Computed values

pretulite (scandium phosphate) (ScPO4) by DFT (PBEsol) -> lowest optical phonon at the zone centre (negative if imaginary) 119.1 cm⁻¹, mean linear thermal expansion coefficient at 300 K 5.386 10⁻⁶/K, thermal expansion coefficient across the c axis at 300 K 5.412 10⁻⁶/K, thermal expansion coefficient along the c axis at 300 K 5.335 10⁻⁶/K, mean Grüneisen parameter at 300 K 1.000, heat capacity at constant pressure at 300 K 98.58 J/(mol K); vs experimental value: linear thermal expansion coefficient 5.5 10⁻⁶/K (zircon, 293 to 1473 K, average over axes, high-temperature XRD), linear thermal expansion coefficient 8.4 10⁻⁶/K (zircon, along c, 293 to 1473 K, high-temperature XRD), heat capacity 93.05 J/(mol K) (298 K)
Cs2Rh3Nb3Te12 (P1), element: Cs by a learned potential, harmonic, on a structure that the potential relaxed and DFT didn't -> ratio of the lowest phonon gap's upper edge to its lower (1 if there is no gap) by a learned potential 1.04, zero-point energy by a learned potential 24.8 meV per atom, vibrational entropy at 298 K by a learned potential 812 J/(mol K), mean frequency of Cs's vibrations by a learned potential 46 cm⁻¹, root-mean-square displacement of Cs along one axis at 298 K by a learned potential 0.208 Å